Computed values

1. CdBa2O3 [No. 164]: EV93 electron effective mass m* 0.44 m_0
2. Ac2PaPuN6 [P21/c]: DFT (r2SCAN) electron effective mass m* 4.20 m_0